Simulation summary

[PBEsol] antifluorite Li2S (remark: doubtful): cell volume V = 180.9 Å³, number of formula units Z = 4
[LDA] CNNbTa (P3m1): cell volume V = 52.53 Å³, number of atoms in the cell = 4
[revPBE+D3] trigonal Se (P3221): cell volume V (3 atoms) = 81.24 Å³
[r²SCAN] As2In4NP (P3m1): cell volume V = 194.9 Å³, number of atoms in the cell = 8
[r²SCAN] GaIn3 (Pmmn): cell volume V = 199.5 Å³, number of formula units Z = 2
[r²SCAN] BaLi2S4Sn (I-42m): cell volume V = 383.7 Å³, number of atoms in the cell = 16
[r²SCAN] BiGaIn4P4 (R3m): cell volume V (hexagonal axes, Z = 3) = 805.1 Å³
[PET-OMAD-S+D3(BJ) (machine-learned potential)] ordered AlSe0.5S0.5 (P-6m2): cell volume V = 175.4 Å³, number of atoms in the cell = 8, volume per atom = 21.93 Å³
[BEEF-vdW] Ba2NbO6Zr (Fm-3m): cell volume V = 586.5 Å³, number of formula units Z = 4, volume per atom = 14.66 Å³
[PBEsol] Ga6IrSeTe (P-62m): cell volume V (Z = 2) = 352.6 Å³
[vdW-DF3-opt2] TiPdPtTe3Se3 (R3) (remark: doubtful: it relaxed to a cell whose proportions differ from the given one's by over 8%): cell volume V (hexagonal axes) = 641.5 Å³, number of atoms in the cell = 27
[r²SCAN] Ce4MgN5 (I4/m): cell volume V = 311.2 Å³, number of formula units Z = 2
[PBE] Co6TaW (P-6m2): cell volume V (Z = 1) = 93.90 Å³
[LDA] rock-salt CTa: cell volume V = 85.84 Å³, number of formula units Z = 4
[r2SCAN+rVV10] KPt2Te3 (R-3m): cell volume V (hexagonal axes) = 1056 Å³, number of formula units Z = 6
[PET-OMat-S (machine-learned potential)] GeSi2 (Cm): cell volume V = 513.5 Å³, number of atoms in the cell = 24
[rev-vdW-DF2] B2 GaRh: cell volume V = 27.58 Å³, number of formula units Z = 1
[r²SCAN] Co4HfPt (F-43m): cell volume V (24 atoms) = 310.3 Å³, volume per atom = 12.93 Å³
[r2SCAN+rVV10] As2BaP (C2/m): cell volume V = 426.7 Å³, number of atoms in the cell = 16
[PET-OMat-S (machine-learned potential)] Mn (I-43m): cell volume V (58 atoms) = 646.9 Å³, volume per atom = 11.15 Å³
[SevenNet-l3i5 (machine-learned potential)] AlAs2B (P3m1): cell volume V (Z = 1) = 75.43 Å³
[r²SCAN] C2GdRu6U (Fm-3m): cell volume V = 567.6 Å³, number of atoms in the cell = 40
[BLYP] hexagonal InO3Y (P63cm): cell volume V = 444.0 Å³, number of formula units Z = 6
[rVV10] Ga2NP (Cm): cell volume V (Z = 2) = 131.2 Å³